First-principles data

## VOF3 (space group I41/a), temperature: 300
Boltzmann equation in PET-MAD, on a structure that the potential relaxed and DFT didn't results
mean width of the phonons, as a share of their frequency, at 300 K by the Boltzmann equation in a learned potential: 28.70 %